- Hf6Zr10Al4C13S7 [P3m1]: DFT (r2SCAN) cell volume (Z = 1) 579.6 Å³, volume per atom 14.49 Å³
- Sr2SbF [No. 123]: DFT (PBEsol) cell volume 114.7 Å³, number of atoms in the cell 4, volume per atom 28.67 Å³
- HfS2Br2 [No. 12]: rev-vdW-DF2 cell volume (20 atoms) 519.7 Å³
- Ca3Au2In4 [No. 12]: DFT (r2SCAN) cell volume (18 atoms) 454.9 Å³